Crystal  Theory  Remark  Result
amorphous Hf90Ge5Te5 oxide  r²SCAN+rVV10  a learned potential made the glass  ⟨Z*⟩ of Ge 3.70 e; ⟨Z*⟩ of Hf 5.01 e; ⟨Z*⟩ of O -2.47 e; ⟨Z*⟩ of Te 4.64 e
amorphous Ga-In-Sn-O (cation ratio Ga:In:Sn = 37:32:31)  r²SCAN+rVV10  a learned potential made the glass  ⟨Z*⟩ of Ga 2.99 e; ⟨Z*⟩ of In 3.33 e; ⟨Z*⟩ of O -2.06 e; ⟨Z*⟩ of Sn 4.01 e
amorphous B32Ge23Zr23Si22 oxide  r²SCAN+rVV10  a learned potential made the glass  ⟨Z*⟩ of B 2.36 e; ⟨Z*⟩ of Ge 3.40 e; ⟨Z*⟩ of O -1.82 e; ⟨Z*⟩ of Si 3.47 e; ⟨Z*⟩ of Zr 4.55 e
non-crystalline TiO2-Nb2O5-HfO2 (25 mol% Nb2O5 and 7.5 mol% HfO2, balance TiO2)  r²SCAN+rVV10  a learned potential made the glass  ⟨Z*⟩ of Hf 5.70 e; ⟨Z*⟩ of Nb 6.39 e; ⟨Z*⟩ of O -2.62 e; ⟨Z*⟩ of Ti 5.33 e
non-crystalline Si0.9Al0.1O0.13N1.21  r²SCAN+rVV10  a learned potential made the glass  ⟨Z*⟩ of Al 2.86 e; ⟨Z*⟩ of N -2.43 e; ⟨Z*⟩ of O -2.09 e; ⟨Z*⟩ of Si 3.26 e
non-crystalline CaO-SiO2-Al2O3 (42.7 mol% SiO2 and 12.4 mol% Al2O3, balance CaO)  r²SCAN+rVV10  a learned potential made the glass  ⟨Z*⟩ of Al 2.61 e; ⟨Z*⟩ of Ca 2.35 e; ⟨Z*⟩ of O -1.78 e; ⟨Z*⟩ of Si 3.01 e
amorphous Hf59La24Al17 oxide  r²SCAN+rVV10  a learned potential made the glass  ⟨Z*⟩ of Al 2.94 e; ⟨Z*⟩ of Hf 4.79 e; ⟨Z*⟩ of La 4.19 e; ⟨Z*⟩ of O -2.41 e
non-crystalline Te71Ge17In12  r²SCAN+rVV10  a learned potential made the glass  ⟨Z*⟩ of Ge 2.24 e; ⟨Z*⟩ of In 2.88 e; ⟨Z*⟩ of Te -1.03 e
non-crystalline Si0.87B0.13O0.65N0.86  r²SCAN+rVV10  a learned potential made the glass  ⟨Z*⟩ of B 2.15 e; ⟨Z*⟩ of N -2.19 e; ⟨Z*⟩ of O -1.85 e; ⟨Z*⟩ of Si 3.21 e
non-crystalline SiO2-HfO2-Al2O3 (41.1 mol% HfO2 and 14.3 mol% Al2O3, balance SiO2)  r²SCAN+rVV10  a learned potential made the glass  ⟨Z*⟩ of Al 2.88 e; ⟨Z*⟩ of Hf 4.53 e; ⟨Z*⟩ of O -1.96 e; ⟨Z*⟩ of Si 3.39 e
Si–Ti–O glass (30.3 at.% Si, 3 at.% Ti and 66.7 at.% O)  r²SCAN+rVV10  a learned potential made the glass  ⟨Z*⟩ of O -1.67 e; ⟨Z*⟩ of Si 3.31 e; ⟨Z*⟩ of Ti 3.69 e
non-crystalline HfO2-MgO (42 mol% MgO, balance HfO2)  r²SCAN+rVV10  a learned potential made the glass  ⟨Z*⟩ of Hf 4.77 e; ⟨Z*⟩ of Mg 2.14 e; ⟨Z*⟩ of O -2.32 e
non-crystalline S50Ga20Si16Ge14  r²SCAN+rVV10  a learned potential made the glass  ⟨Z*⟩ of Ga 2.08 e; ⟨Z*⟩ of Ge 0.74 e; ⟨Z*⟩ of S -1.80 e; ⟨Z*⟩ of Si 2.34 e
non-crystalline Si0.21B0.35C0.44 (2.629 g/cm3)  r²SCAN+rVV10  a learned potential made the glass  ⟨Z*⟩ of B 1.43 e; ⟨Z*⟩ of C -2.43 e; ⟨Z*⟩ of Si 2.71 e
non-crystalline SiO1.29N0.48  r²SCAN+rVV10  a learned potential made the glass  ⟨Z*⟩ of N -2.05 e; ⟨Z*⟩ of O -1.74 e; ⟨Z*⟩ of Si 3.20 e
non-crystalline La2O3-doped ZrO2 (5.3 mol% La2O3)  r²SCAN+rVV10  a learned potential made the glass  ⟨Z*⟩ of La 4.37 e; ⟨Z*⟩ of O -2.61 e; ⟨Z*⟩ of Zr 5.17 e
non-crystalline Al0.65Si0.35O1.26N0.28  r²SCAN+rVV10  a learned potential made the glass  ⟨Z*⟩ of Al 2.78 e; ⟨Z*⟩ of N -2.12 e; ⟨Z*⟩ of O -1.85 e; ⟨Z*⟩ of Si 3.18 e
non-crystalline Si0.91B0.09O0.21N1.17  r²SCAN+rVV10  a learned potential made the glass  ⟨Z*⟩ of B 2.02 e; ⟨Z*⟩ of N -2.38 e; ⟨Z*⟩ of O -2.01 e; ⟨Z*⟩ of Si 3.30 e
non-crystalline HfO2-TiO2-TeO2 (18 mol% HfO2 and 7 mol% TiO2, balance TeO2)  r²SCAN+rVV10  a learned potential made the glass  ⟨Z*⟩ of Hf 5.24 e; ⟨Z*⟩ of O -2.24 e; ⟨Z*⟩ of Te 4.25 e; ⟨Z*⟩ of Ti 5.05 e
amorphous Zr53La23Hf12Ti12 oxide  r²SCAN+rVV10  a learned potential made the glass  ⟨Z*⟩ of Hf 4.98 e; ⟨Z*⟩ of La 4.32 e; ⟨Z*⟩ of O -2.59 e; ⟨Z*⟩ of Ti 4.63 e; ⟨Z*⟩ of Zr 5.10 e
non-crystalline Al2O3-ZrO2-SiO2-Li2O (16.8 mol% ZrO2, 15.1 mol% SiO2 and 6.7 mol% Li2O, balance Al2O3)  r²SCAN+rVV10  a learned potential made the glass  ⟨Z*⟩ of Al 2.78 e; ⟨Z*⟩ of Li 1.08 e; ⟨Z*⟩ of O -1.89 e; ⟨Z*⟩ of Si 3.26 e; ⟨Z*⟩ of Zr 4.50 e
non-crystalline ZrO2-Al2O3-TiO2 (22.7 mol% Al2O3 and 6.1 mol% TiO2, balance ZrO2)  r²SCAN+rVV10  a learned potential made the glass  ⟨Z*⟩ of Al 2.98 e; ⟨Z*⟩ of O -2.35 e; ⟨Z*⟩ of Ti 4.66 e; ⟨Z*⟩ of Zr 5.01 e
non-crystalline HfO2/Ga2O3-doped ZnO (20.7 mol% HfO2 and 3.6 mol% Ga2O3)  r²SCAN+rVV10  a learned potential made the glass  ⟨Z*⟩ of Ga 2.78 e; ⟨Z*⟩ of Hf 4.78 e; ⟨Z*⟩ of O -2.17 e; ⟨Z*⟩ of Zn 2.09 e
non-crystalline SnO2-ZnO-In2O3-GeO2 (33.7 mol% ZnO, 16.3 mol% In2O3 and 16.3 mol% GeO2, balance SnO2)  r²SCAN+rVV10  a learned potential made the glass  ⟨Z*⟩ of Ge 3.46 e; ⟨Z*⟩ of In 3.28 e; ⟨Z*⟩ of O -2.03 e; ⟨Z*⟩ of Sn 3.97 e; ⟨Z*⟩ of Zn 2.19 e
amorphous Zr28Hf27La23Ti22 oxide  r²SCAN+rVV10  a learned potential made the glass  ⟨Z*⟩ of Hf 4.98 e; ⟨Z*⟩ of La 4.36 e; ⟨Z*⟩ of O -2.56 e; ⟨Z*⟩ of Ti 4.67 e; ⟨Z*⟩ of Zr 5.13 e
non-crystalline Hf0.85Sc0.15O0.77N0.77  r²SCAN+rVV10  a learned potential made the glass  ⟨Z*⟩ of Hf 4.86 e; ⟨Z*⟩ of N -3.37 e; ⟨Z*⟩ of O -2.74 e; ⟨Z*⟩ of Sc 3.73 e
non-crystalline SiO2-La2O3-HfO2 (23.5 mol% HfO2 and 17.6 mol% La2O3, balance SiO2)  r²SCAN+rVV10  a learned potential made the glass  ⟨Z*⟩ of Hf 4.54 e; ⟨Z*⟩ of La 4.08 e; ⟨Z*⟩ of O -2.05 e; ⟨Z*⟩ of Si 3.32 e
non-crystalline B2O3-doped SiO2 (8.7 mol% B2O3)  r²SCAN+rVV10  a learned potential made the glass  ⟨Z*⟩ of B 2.23 e; ⟨Z*⟩ of O -1.58 e; ⟨Z*⟩ of Si 3.20 e